| crystal | space group | case | functional | remark | result | lab value |
|---|---|---|---|---|---|---|
| Ag3In2O4 | P-3m1 | - | r2SCAN | - | heat of formation -1.05 eV per atom | - |
| NbN(100) (Fm-3m) deposited on AlN(10-10) (P63mc) | - | - | r2SCAN+rVV10 | - | minimum atom–atom distance between film and substrate 2.23 Å; interface dipole Δ -0.579 eV | - |
| LaAu4Sb | F-43m | - | r2SCAN | - | dip position in the reflection spectrum 610 nm; R_min at the reflectivity dip 55 % | - |
| ZrNb7 | R-3m | (01-12)-oriented surface | r2SCAN | - | work function 4.46 eV | - |
| VFeRhPt | Pmmm | - | r2SCAN | doubtful | V/N 13.7 Å^3/atom | - |
| zinc-blende gallium monoarsenide | - | - | DD-r2SCANH with spin-orbit coupling | - | calculated band-gap energy 1.34 eV | band gap 1.4 eV (300 K) |
| Ho4GaSbS9 | Aea2 | Sb-121 Mossbauer data | r2SCAN | - | δIS (Sb, rel. to InSb) -4.59 mm/s; Sb quadrupole coupling constant 11.16 mm/s; Vzz at the Sb nucleus -25.4 ×10²¹ V/m²; Sb quadrupolar asymmetry parameter ηQ 0.65 | - |
| NiSe4S2Br2 | P-1 | - | r2SCAN+rVV10 | - | energy above the hull (EAH) 95 meV per atom; E_coh 2.90 eV per atom; calculated density 4.44 g/cm3 | - |
| VNi2 on top of CdS(10-10) | - | - | r2SCAN with HSE06 band edges | this method failed its lab check | φBn 0.09 eV; φBp 2.08 eV | - |
| TaNbCo2Ge2 | P-4m2 | - | HSE06 | - | a 3.990 Å; cell parameter along the c axis 5.642 Å; calculated density 9.927 g/cm3; average nearest-neighbor distance 2.443 Å; average nearest-neighbor distance around Ge (CN = 4) 2.443 Å | - |
| CoRh2Pt6 | Fmmm | - | r2SCAN with spin–orbit coupling | - | MAE density 1.22 MJ/m³; MAE 1.0 meV per magnetic atom; anisotropy field Ba 6.5 T; magnetic hardness parameter κ 2.64; upper limit of the energy product 44 kJ/m³; net spin magnetization 0.47 T | - |
| Ba3Bi2Te2S4 | R-3m | - | HSE06 with spin–orbit coupling | - | undoped Seebeck coefficient at 300 K -258 uV/K; undoped Seebeck coefficient at 600 K -183 uV/K; undoped Seebeck coefficient at 900 K -149 uV/K | - |
| Li2Ba2BiSb | Imma | -2% biaxial strain in the (001) plane | HSE06 | - | distance from bismuth to the furthest atom in its first coordination sphere 2.965 Å; εzz (z normal to the (001) plane) 1.790 % | - |
| W2AuPd3 | Pmm2 | uniaxial strain ∥ [001]: +2.4% | HSE06 | without LO-TO splitting | maximum zone-center phonon frequency (no LO-TO splitting) 214 1/cm | - |
| a-Zr33.33O66.67 (at.%) | - | substitutional B on the Zr site (BZr), arithmetic mean over sites | HSE06 | this method failed its lab check; a learned potential made the glass; the carrier often lies away from the defect | acceptor level (0/1−) above Ev 1.16 eV; acceptor level (0/1−) below Ec 4.05 eV | - |
| HfNb | P21/m | - | TPSS | - | V/N 19.7 Å^3/atom | - |